Simulation summary

Q: What does r2SCAN+rVV10 with HSE06 band edges give for a Mg_In center in indium tribromide in R-3, rhombohedral (remark: further charges may be stable)?
A: The zero-phonon line for electron capture in charge state 0 is 2.38 eV, the lattice reorganization energy λ (e⁻ capture, initial q = 0) is 1.26 eV, the mean phonon energy E_ph for capture of an electron by the 0 charge state is 19 meV, the lower bound on the Huang–Rhys factor S for electron capture in charge state 0 is 66.2, the classical barrier for nonradiative electron capture in the 0 charge state is 0.25 eV and the PL band maximum ħω_max for radiative capture of a CBM electron in charge state 0 is 1.12 eV.

Task: estimate the r²SCAN result for LiNdGeO4 in Pbcn, orthorhombic.
Answer: highest longitudinal-optic (LO) polar mode frequency 836 1/cm

Task: estimate the r2SCAN+rVV10 result for the (001) surface of Ba2Bi2O2S3 in C2/m (ending in half a plane of S over Bi).
Answer: computed surface band gap 1.88 eV

Task: estimate the r2SCAN+rVV10 result for Ca5Ge2N6(111) in C2/c, monoclinic.
Answer: γ_surf 1.2 J/m2

Q: What does r²SCAN give for Mn3VON3 in R3m?
A: The highest magnetic moment on any atom is 3.66 Bohr magnetons, the μ_0M is 0.61 T, the magnitude of the spin polarisation P at the Fermi energy is 15 % and the E(lowest non-FM order) − E(FM) is -236 meV per magnetic atom.

Task: estimate the r2SCAN+rVV10 result for Rb2HgTe2 in Ibam, orthorhombic.
Answer: m*_h,a 0.96 m_e, hole mass along the b-axis 1.9 m_e and m_h* along c 2.2 m_e

Q: What does HSE06+SOC give for the AlGaP (Al content 6.25%)/AlP interface on AlP(001)?
A: The conduction band lineup (second layer measured from the first layer) is -0.507 eV, the valence band lineup (first layer measured from the second layer) is 0.593 eV, the computed band gap E_g of the first layer is 2.164 eV and the computed band gap E_g of the second layer is 2.250 eV.

Q: What does r²SCAN give for CsAgP2O6 in P21/c, monoclinic?
A: The pressure coefficient of the band gap dE_g/dP is 9.0 meV/GPa, the computed volume deformation potential of the band gap a_V is -0.32 eV, the computed a_V (lowest direct gap) is -0.27 eV and the bulk modulus B is 35.3 GPa.

Task: estimate the HSE06 result for TaNbB4 in Pmmm (1 + 1 superlattice).
Answer: DOS within ~0.4 eV of E_F 0.279 states/eV per atom

Q: What does BEEF-vdW give for NaRhSe2 in R-3m?
A: The electron band mass is 0.28 m_e.

Q: What does r²SCAN give for Sc4Ir3Pd in P4/mmm, tetragonal?
A: The intensity reflection coefficient at 450 nm is 34 %, the intensity reflection coefficient at 550 nm is 51 %, the intensity reflection coefficient at 633 nm is 63 % and the intensity reflection coefficient at 650 nm is 64 %.

Q: What does HSE06 give for Cl on O's site in cubic Y2O3 in Ia-3 (remark: further charges may be stable)?
A: The zero-phonon line for hole capture in charge state 0 is 4.87 eV, the structural relaxation energy after a defect of charge 0 captures a hole is 1.20 eV, the mean phonon energy E_ph for capture of a hole by the 0 charge state is 52 meV, the S (Huang–Rhys, lower bound) for h⁺ capture at q = 0 is 23.2, the classical energy barrier for hole capture by multiphonon emission at charge 0 is 2.82 eV and the photoluminescence peak energy for radiative recombination of a valence-band hole with the defect in charge state 0 is 3.68 eV.

Q: What does HSE06 give for Fe2Al3Sn in Fd-3m, cubic?
A: The DOS within ~0.4 eV of E_F is 0.422 states/eV per atom.

Task: estimate the r²SCAN result for Sr2Ni2Zn3 in C2/m.
Answer: per-atom electron population of the occupied Ni(3d) states 9.1, mean energy of the filled nickel 3d states measured from the Fermi level -1.52 eV, per-atom electron population of the occupied Zn(3d) states 10 and mean energy of the filled zinc 3d states measured from the Fermi level -7.28 eV

Q: What does r²SCAN give for Ca2FePt2 in Immm, orthorhombic?
A: The Ca 3d partial density of states at the Fermi level per eV per Ca atom is 0.24, the Fe 3d partial density of states at the Fermi level per eV per Fe atom is 0.65 and the Pt 5d partial density of states at the Fermi level per eV per Pt atom is 0.16.

Task: estimate the r2SCAN+rVV10 result for MnGa2TeSe3 in P1, triclinic.
Answer: E_above_hull 15 meV atom⁻¹, cohesive energy of the solid 3.56 eV atom⁻¹, ρ_calc 5.05 g/cm3 and energy of formation including the spin-orbit interaction -0.676 eV atom⁻¹